DFT results

With r²SCAN+rVV10, we obtain for VS2 (space group P63mc) a μ_0M_s of 0.22 T and a Fermi-level spin polarization of 73 %.

Calculations on YbNiC2 (space group Amm2) with r2SCAN yield a μ_0M_s of 0.086 T and a Fermi-level spin polarization of -83 %.

Calculations on Co7As4 (space group Amm2) with r2SCAN yield a μ_0M_s of 0.039 T and a Fermi-level spin polarization of -3 %.

Calculations on C12H10Eu2O16 (space group P-1) with r²SCAN+rVV10 yield a μ_0M_s of 0.35 T.

With r2SCAN, we obtain for SrCeZn4 (space group Imm2) a μ_0M_s of 0.11 T and a Fermi-level spin polarization of 0.0 %.

Calculations on TaW2Se2S4 (space group P3m1) with r²SCAN+rVV10 yield a μ_0M_s of 0.053 T and a Fermi-level spin polarization of -8 %.

Calculations on Ca2Co3As4 (space group P-4m2) with r2SCAN yield a μ_0M_s of 0.19 T and a Fermi-level spin polarization of -6 %.

Calculations on RbMn5Se8 (space group C2/m) with r2SCAN yield a μ_0M_s of 0.73 T and a Fermi-level spin polarization of 100 %.

With r²SCAN+U, we obtain for Na3WF8 (space group C2/c) a μ_0M_s of 0.080 T.

With r2SCAN, we obtain for EuNiH3 (space group Pm-3m) a μ_0M_s of 1.73 T and a Fermi-level spin polarization of 59 %.

Calculations on TaNbFe2 (space group P4/mmm) with r2SCAN yield a μ_0M_s of 0.42 T and a Fermi-level spin polarization of 63 %.

Calculations on VP4O12 (space group P21) with r²SCAN+U yield a μ_0M_s of 0.047 T.

Calculations on Ag2Cu2F7 (space group Fd-3m) with r2SCAN yield a μ_0M_s of 0.25 T and a Fermi-level spin polarization of -100 %.

Calculations on Mn2VAl (space group P4/mmm) with r2SCAN yield a μ_0M_s of 0.84 T and a Fermi-level spin polarization of 81 %. In the lab, Mn2VAl (L2_1, Fm-3m) shows a saturation moment per atom of 0.455 μB.

With r²SCAN+U, we obtain for K3Ti8O17 (space group Cm) a μ_0M_s of 0.032 T.

Calculations on MnNi2PdPt (space group P21/m) with r2SCAN yield a μ_0M_s of 1.08 T and a Fermi-level spin polarization of -60 %.

Calculations on PbInVCl6 (space group P312) with r²SCAN+U+rVV10 yield a μ_0M_s of 0.088 T.

With r²SCAN+U, we obtain for Cs4NaPu3Br12 (space group C2/m) a μ_0M_s of 0.25 T and a Fermi-level spin polarization of 100 %.

Calculations on Sr3Ca2Mg4 (space group P-3m1) with r2SCAN yield a μ_0M_s of 0.018 T and a Fermi-level spin polarization of 10 %.

With r2SCAN, we obtain for EuRu4P12 (space group Im-3) a μ_0M_s of 0.30 T and a Fermi-level spin polarization of 50 %. In experiments on it, the saturation moment per atom is 0.35 μB (filled skutterudite, single crystal, 2 K, near saturation at 0.3 T).

Calculations on NiCrTe3 (space group R-3) with r2SCAN yield a μ_0M_s of 0.40 T and a Fermi-level spin polarization of 77 %.

Calculations on Mg2UMoO6 (space group R3) with r²SCAN+U yield a μ_0M_s of 0.39 T.

Calculations on Fe5Co2 (space group P-1) with r2SCAN yield a μ_0M_s of 2.48 T and a Fermi-level spin polarization of -31 %.

With r²SCAN+U+rVV10, we obtain for Rb2KMnCl6 (space group P21/c) a μ_0M_s of 0.16 T.

With r²SCAN+U, we obtain for Li2CuCdCl6 (space group C2/c) a μ_0M_s of 0.053 T.

Calculations on CoAmO3 (space group C2/m) with r²SCAN+U yield a μ_0M_s of 1.24 T.

Calculations on ScNi5 (space group Cmmm) with r2SCAN yield a μ_0M_s of 0.34 T and a Fermi-level spin polarization of -53 %.

With r²SCAN+rVV10, we obtain for LiUPuSe4 (space group Imma) a μ_0M_s of 0.40 T and a Fermi-level spin polarization of 100 %.

With r²SCAN+U, we obtain for Ba2YCrO6 (space group Fm-3m) a μ_0M_s of 0.084 T.

Calculations on Rb2Ba2NpO6 (space group C2/m) with r²SCAN+U yield a μ_0M_s of 0.048 T.

With r²SCAN+rVV10, we obtain for Li3Ce3USe8 (space group R-3m) a μ_0M_s of 0.15 T.

With r2SCAN, we obtain for IrPt8 (space group I4/mmm) a μ_0M_s of 0.11 T and a Fermi-level spin polarization of -2 %.